Simulation summary

Crystal & Space group & Theory & Result \\
\hline
La8Rh2Ru & C2/m, #12 & r2SCAN & nearest neighbours (La–Ru) 2.73 Å; nearest neighbours (La–Rh) 2.80 Å \\
Ag2HoTe4Y & Cmm2, #35 & r²SCAN+rVV10 & nearest neighbours (Ag–Te) 2.88 Å; nearest neighbours (Ho–Te) 3.00 Å; nearest neighbours (Y–Te) 3.02 Å \\
C22H16Cl2N6O4 & P-1, #2 & r²SCAN+rVV10 & nearest neighbours (H–O) 1.06 Å; nearest neighbours (C–H) 1.08 Å; nearest neighbours (C–N) 1.15 Å; nearest neighbours (C–O) 1.23 Å; nearest neighbours (C–C) 1.37 Å; nearest neighbours (C–Cl) 1.72 Å \\
La2N & P-3m1 & r²SCAN+rVV10 & nearest neighbours (La–N) 2.56 Å \\
Ag5BiCa6 & Immm, #71 & r2SCAN & nearest neighbours (Ca–Ag) 3.13 Å; nearest neighbours (Ca–Bi) 3.25 Å \\
Sr2MgPt3Ge4 & P-4m2 & r2SCAN & nearest neighbours (Pt–Ge) 2.52 Å; nearest neighbours (Mg–Ge) 2.66 Å; nearest neighbours (Sr–Ge) 3.32 Å \\
Gd3Li4Si4 & Immm, #71 & r2SCAN & nearest neighbours (Si–Si) 2.37 Å; nearest neighbours (Li–Li) 2.55 Å; nearest neighbours (Li–Si) 2.58 Å; nearest neighbours (Gd–Si) 3.04 Å; nearest neighbours (Li–Gd) 3.04 Å \\
CsInP & C2/m, #12 & r²SCAN+rVV10 & nearest neighbours (In–P) 2.64 Å; nearest neighbours (Cs–P) 3.44 Å \\
GaNaSe4Si & Cmcm, #63 & r²SCAN+rVV10 & nearest neighbours (Si–Se) 2.28 Å; nearest neighbours (Ga–Se) 2.41 Å; nearest neighbours (Na–Se) 2.93 Å \\
CoNbP & Pnma, #62 & r2SCAN & nearest neighbours (Co–P) 2.25 Å; nearest neighbours (Nb–P) 2.57 Å \\
AgCeI4 & P2/m, #10 & r²SCAN+rVV10 & nearest neighbours (Ag–I) 3.03 Å; nearest neighbours (Ce–I) 3.10 Å \\
Zr4CuC2N & R-3m & r2SCAN & nearest neighbours (Zr–C) 2.30 Å; nearest neighbours (Zr–N) 2.34 Å; nearest neighbours (Zr–Cu) 2.76 Å \\